Simulation summary

Within r2SCAN meta-GGA, CuTi2O5 (copper titanium oxide) (space group C2/c) is found to have a hull distance of 62 meV/atom, a cohesive energy of the solid of 6.06 eV atom⁻¹ and a density ρ of 4.71 g/cm^3.

InP (space group I4/m) (at 2 GPa) was studied in HSE06 hybrid DFT (remark: doubtful), where its density of states within about 0.2 eV of the Fermi energy equals 0.386 states/eV per atom.

Within r2SCAN meta-GGA, La5GdN6 (space group P1) is found to have a Weiss constant θ of -0.20 K.

The F_O–V_N complex in sinoite (N2OSi2) was studied in HSE06 hybrid DFT (remark: F_O–v_N can rearrange into a lower defect; v_N(+3) can rearrange into a lower defect; v_N can rearrange into a lower defect), where its binding energy (isolated defects minus complex) for p-type limit, E_F = E_v equals -1.33 eV.

C26H46Si2 (space group P-1) was studied in r²SCAN+rVV10, where its V/N equals 8.4 Å3/atom.

Within r2SCAN meta-GGA, Ti2Pt9Al intermetallic (space group P4/mmm) is found to have an imaginary part of the dielectric constant due to interband transitions at 0.5 eV of 20, an imaginary part of the dielectric constant due to interband transitions at 0.75 eV of 34, an imaginary part of the dielectric constant due to interband transitions at 1 eV of 49, an imaginary part of the dielectric constant due to interband transitions at 1.25 eV of 36, an imaginary part of the dielectric constant due to interband transitions at 1.5 eV of 33 and an imaginary part of the dielectric constant due to interband transitions at 2 eV of 40.

Fe2CoRh8 (space group C2/m) was studied in r2SCAN meta-GGA, where its plasma energy equals 2.73 eV, its rms Fermi velocity ⟨v_F²⟩^(1/2) equals 1.97 ×10⁵ m/s, its figure of merit ρ_0λ equals 14.4 ×10⁻¹⁶ Ω m², its ħω_p,min equals 2.35 eV, its maximum Drude plasma frequency equals 2.94 eV and its resistivity–mean free path product along the best axis equals 12.3 ×10⁻¹⁶ Ω m².

Within r²SCAN+rVV10, monoclinic Ni3Sn4 (001) on an orthorhombic Sc2S3 (111) substrate is found to have a smallest cross-interface atomic separation of 2.14 angstrom and a dipole-induced potential shift at the interface of -0.801 eV.

TlAgMnI4 (space group I-4) was studied in HSE06 hybrid DFT, where its maximum absolute local magnetic moment on Mn (atomic-sphere integration) equals 4.57 Bohr magnetons.

Within r²SCAN+SOC, BaCaMgSb2 (barium calcium magnesium antimonide) (space group Cmc21) (remark: The undoped crystal's own electrons and holes change the coefficient by 10 μV/K or more up to 10¹⁸ per cm³ at 600 K and up to 10¹⁹ at 900 K, and the second set's often at heavier doping and lower temperature too. Those values hang on the gap, and on giving electrons and holes the same relaxation time. r2SCAN usually makes a gap too narrow. HSE06 gives these bands a gap of 0.63 eV) is found to have an undoped electrical conductivity over relaxation time along the c axis at 300 K of 8.4e-05 ×10¹⁸ per Ω m s, an undoped electrical conductivity over relaxation time along the c axis at 600 K of 0.027 ×10¹⁸ per Ω m s and an undoped electrical conductivity over relaxation time along the c axis at 900 K of 0.23 ×10¹⁸ per Ω m s.

The (10-11) surface of NiAs-type VP (space group P63/mmc) (ending in half a plane of V over P) was studied in r2SCAN meta-GGA, where its half the trace of the surface stress tensor (tensile positive) equals 0.3 N/m.

Within r2SCAN meta-GGA, CSeTi2 (space group P63/mmc) is found to have an imaginary part of the dielectric constant due to interband transitions at 3 eV of 8.7 and an imaginary part of the dielectric constant due to interband transitions at 5 eV of 13.

Within r2SCAN meta-GGA, Cs3Cd7 intermetallic (space group Cmmm) is found to have a net spin moment of 0.00 μB/atom.

The (010) facet of Hf3TaNb2C6 (hafnium tantalum niobium carbide) (space group C2/m) (9.6 Å film) was studied in HSE12s (remark: doubtful: it includes the strain energy of another functional's geometry), where its surface energy γ equals 3.73 J/m^2.

The V_S defect in AgGaSSe (space group I212121) (in the growth that favours it most) was studied in r²SCAN with HSE06 band edges, where its defect formation energy E^f for a mid-gap Fermi level equals 1.63 eV.

amorphous Si18.6La10.5Hf6O64.9 was studied in r²SCAN+rVV10 (remark: a learned potential made the glass), where its 300 K min. thermal conductivity (Cahill-Pohl) equals 0.84 W/m-K, its Cahill–Pohl κ_min in the high-temperature limit equals 0.92 W/m-K, its longitudinal sound speed c_L equals 4.64 km/s and its transverse sound velocity v_t equals 2.52 km/s.

Within r²SCAN+rVV10, orthorhombic ZnAs (010) on a rhombohedral BiFeO3 (11-20) substrate is found to have a work of separation per unit area of 1.33 J/m^2, a smallest cross-interface atomic separation of 1.92 angstrom and a dipole-induced potential shift at the interface of -0.13 eV.

Within r2SCAN meta-GGA, CaLaMgZn intermetallic (space group F-43m) is found to have a D(E_F) of 0.88 per eV per atom.

Within r2SCAN meta-GGA, BaGe3O9Sr2 (space group P-1) (at 300 K) is found to have a phonon frequency at which cumulative κ_lat reaches 50% of the total of 38 cm^-1 and a phonon frequency at which cumulative κ_lat reaches 90% of the total of 144 cm^-1.

CaPdAs (calcium palladium arsenide) (space group P-6m2) was studied in r2SCAN meta-GGA, where its plasma energy equals 5.24 eV, its rms Fermi velocity ⟨v_F²⟩^(1/2) equals 7.29 ×10⁵ m/s, its figure of merit ρ_0λ equals 13.7 ×10⁻¹⁶ Ω m², its ħω_p,min equals 3.49 eV, its maximum Drude plasma frequency equals 5.92 eV and its resistivity–mean free path product along the best axis equals 11.7 ×10⁻¹⁶ Ω m².

Within r2SCAN meta-GGA, Pd7P3 (space group R-3) is found to have a closest Pd–P contact distance of 2.30 angstrom.

Within r2SCAN meta-GGA, In2WN4 (space group P4122) is found to have a calculated smallest direct gap of 0.63 eV.

Within PET-OMat-S (machine-learned potential), MgZrPdCu intermetallic (space group F-43m) (remark: without LO-TO splitting) is found to have an ω_max(Γ) of 256 cm^-1.

LaMo2Si2N (space group I4/mmm) was studied in SevenNet-l3i5 (machine-learned potential), where its E_f equals -0.61 eV atom⁻¹.